We ran r2SCAN on Be2Zn3Se4Te (R3m) (-1% biaxial strain in the (11-20) plane) and found that its lowest q = 0 optical phonon frequency ν_opt (minus sign if imaginary) is 40.67 1/cm.
When rhombohedral PtNiGe₂Si₂ (R-3m, #166) is calculated with SevenNet-0 (machine-learned potential), the lowest q = 0 optical phonon frequency ν_opt (minus sign if imaginary) is 44.14 1/cm.
When orthorhombic In₃BP₃Sb (Amm2, #38) is calculated with r2SCAN, the lowest q = 0 optical phonon frequency ν_opt (minus sign if imaginary) is 54.65 1/cm, the direction-averaged lattice contribution to the thermal conductivity at 300 K is 19.48 W m⁻¹ K⁻¹ and the κ_l,avg (300 K, no isotope scattering) is 19.62 W m⁻¹ K⁻¹.
We ran HSE06 on NaBaTa2O6 (P4/mmm) and found that its lowest q = 0 optical phonon frequency ν_opt (minus sign if imaginary) is 55.72 1/cm.
When orthorhombic W₄IrRh₃ (Fmm2, #42) is calculated with PET-OMat-S (machine-learned potential), the lowest q = 0 optical phonon frequency ν_opt (minus sign if imaginary) is 86.73 1/cm.
When Ru3Ni3GeSi5 (P4mm) is calculated with PBEsol, the lowest q = 0 optical phonon frequency ν_opt (minus sign if imaginary) is 62.83 1/cm.
When monoclinic InSiTe₂S (C2, #5) (at a pressure of 1 GPa) is calculated with PET-OMat-S+D3(BJ) (machine-learned potential), the lowest q = 0 optical phonon frequency ν_opt (minus sign if imaginary) is 29.68 1/cm.
We ran EAM (force field) on L12 Ni₃Al (+0.8% equibiaxial strain in (001)) and found that its lowest q = 0 optical phonon frequency ν_opt (minus sign if imaginary) is 213.2 1/cm.
We ran SevenNet-0 (machine-learned potential) on orthorhombic SrLuAgSe₃ (Cmcm, #63) and found that its lowest q = 0 optical phonon frequency ν_opt (minus sign if imaginary) is 27.66 1/cm.
When Hf6PtAl2 (P-62m) (-3% biaxial strain in the (11-20) plane, other dimensions held) is calculated with SevenNet-0 (machine-learned potential), the lowest q = 0 optical phonon frequency ν_opt (minus sign if imaginary) is 47.37 1/cm.
When tetragonal Cs₂POF₅ (I4mm, #107) is calculated with SevenNet-l3i5 (machine-learned potential), the lowest q = 0 optical phonon frequency ν_opt (minus sign if imaginary) is 52.78 1/cm.
When tetragonal Sr₃Sc₂Cu₂O₅Se₂ (I4/mmm, #139) is calculated with r2SCAN+D3(BJ), the lowest q = 0 optical phonon frequency ν_opt (minus sign if imaginary) is 27.00 1/cm, the average high-frequency dielectric constant is 5.398, the mean long-wavelength refractive index is 2.323 and the double refraction (n_e − n_o) is -0.127.
We ran PBEsol on tetragonal ordered MgSn₀.₅Ge₀.₅N₂ (I-4, #82) and found that its lowest q = 0 optical phonon frequency ν_opt (minus sign if imaginary) is 196.3 1/cm, its average high-frequency dielectric constant is 5.715, its mean long-wavelength refractive index is 2.391 and its double refraction (n_e − n_o) is 0.096.
When rhombohedral TlO₃Cl (R3m, #160) is calculated with r2SCAN, the lowest q = 0 optical phonon frequency ν_opt (minus sign if imaginary) is 55.89 1/cm, the average high-frequency dielectric constant is 3.223, the mean long-wavelength refractive index is 1.795 and the double refraction (n_e − n_o) is -0.133.
We ran r2SCAN on tetragonal ordered Ta₀.₅Nb₀.₅Co₃Al₂ (I4/mmm, #139) (-1.5% equibiaxial strain in (001)) and found that its lowest q = 0 optical phonon frequency ν_opt (minus sign if imaginary) is 106.7 1/cm.
When monoclinic Sb₆S₃Se₂Te₄ (Cm, #8) is calculated with rVV10, the lowest q = 0 optical phonon frequency ν_opt (minus sign if imaginary) is -34.35 1/cm.
We ran HSE06 on MgGa2S2Te2 (C2) and found that its lowest q = 0 optical phonon frequency ν_opt (minus sign if imaginary) is 65.34 1/cm.
When CdGaAsS (R3m) is calculated with HSE06, the lowest q = 0 optical phonon frequency ν_opt (minus sign if imaginary) is 54.17 1/cm.
We ran SevenNet-0 (machine-learned potential) on Co4N (Pm-3m) (+3% biaxial strain in the (111) plane, other dimensions held) and found that its lowest q = 0 optical phonon frequency ν_opt (minus sign if imaginary) is 112.8 1/cm.
We ran PBEsol on tetragonal CdSn₄Te₅ (I4/mmm, #139) and found that its lowest q = 0 optical phonon frequency ν_opt (minus sign if imaginary) is 13.12 1/cm.
We ran LDA on AlGeTe3 (P-31m) and found that its lowest q = 0 optical phonon frequency ν_opt (minus sign if imaginary) is 58.01 1/cm.
We ran PBEsol on tetragonal ordered Ge₀.₃₇₅Si₀.₆₂₅ (I-42m, #121) and found that its lowest q = 0 optical phonon frequency ν_opt (minus sign if imaginary) is 101.9 1/cm.
When V3Ni2 (I4/mmm) (-1% uniaxial strain along [001]) is calculated with MEAM (force field), the lowest q = 0 optical phonon frequency ν_opt (minus sign if imaginary) is 90.42 1/cm.
When tetragonal In₂Pd₃Zn (P4/mmm, #123) is calculated with HSE06, the lowest q = 0 optical phonon frequency ν_opt (minus sign if imaginary) is 70.43 1/cm.
We ran optB88-vdW on tetragonal Ag₂HOCl (P4mm, #99) and found that its lowest q = 0 optical phonon frequency ν_opt (minus sign if imaginary) is 35.90 1/cm.
When rhombohedral LaCuSeTe (R-3m, #166) is calculated with PBEsol, the lowest q = 0 optical phonon frequency ν_opt (minus sign if imaginary) is 38.34 1/cm.
We ran PET-OMat-S (machine-learned potential) on tetragonal NbRu₄Zn₂Ge (P4/mmm, #123) and found that its lowest q = 0 optical phonon frequency ν_opt (minus sign if imaginary) is 93.53 1/cm.
When cubic ScAu₅ (F-43m, #216) is calculated with PBEsol, the lowest q = 0 optical phonon frequency ν_opt (minus sign if imaginary) is -40.18 1/cm.
When NBrCl (P-1) (+1.6% biaxial strain in the (100) plane) is calculated with r2SCAN+D3(BJ), the lowest q = 0 optical phonon frequency ν_opt (minus sign if imaginary) is 28.64 1/cm.
When cubic PdPtSb (F-43m, #216) is calculated with PBEsol, the lowest q = 0 optical phonon frequency ν_opt (minus sign if imaginary) is 134.6 1/cm.
We ran r2SCAN on rhombohedral In₅Al₂Sb₇ (R3m, #160) and found that its lowest q = 0 optical phonon frequency ν_opt (minus sign if imaginary) is 22.20 1/cm, its direction-averaged lattice contribution to the thermal conductivity at 300 K is 11.45 W m⁻¹ K⁻¹, its 300 K lattice thermal conductivity (LTC) transverse to the c axis is 12.81 W m⁻¹ K⁻¹, its lattice thermal conductivity parallel to c (300 K) is 8.727 W m⁻¹ K⁻¹ and its κ_l,avg (300 K, no isotope scattering) is 11.54 W m⁻¹ K⁻¹.
We ran PET-OMAD-S+D3(BJ) (machine-learned potential) on 3R-MoSe₂ (R3m, #160) (+1.5% uniaxial deformation along [11-20]) and found that its lowest q = 0 optical phonon frequency ν_opt (minus sign if imaginary) is 168.0 1/cm.